First-principles data

| crystal | space group | theory | result |
|---|---|---|---|
| In₅P₂AsSb₂ | R3m, no. 160 | HISS | unit-cell volume (hexagonal axes) 875.6 Å³; number of formula units Z 3 |
| Mg₂CoSe₃ | Imm2, no. 44 | r2SCAN+rVV10 | unit-cell volume 293.5 Å³; number of formula units Z 2 |
| Zr2N2O | C2/m | SevenNet-0 (machine-learned potential) | unit-cell volume (Z = 6) 375.2 Å³ |
| Ni₅Si | Cmmm, no. 65 | r2SCAN | unit-cell volume (Z = 2) 125.4 Å³; volume per atom 10.45 Å³ |
| ScMnAl₅ | P4/mmm, no. 123 | r2SCAN | unit-cell volume (Z = 1) 118.4 Å³ |
| Mg₄NiRhPt₂Sb₄ | I222, no. 23 | PBEsol | unit-cell volume (24 atoms) 467.4 Å³ |
| ZrW₂S₆ | C2/m, no. 12 | vdW-DF2 | unit-cell volume (Z = 2) 397.2 Å³ |
| RbMoSeO₆ | P312, no. 149 | MACE-MPA-0 (machine-learned potential) | unit-cell volume 152.9 Å³; number of formula units Z 1 |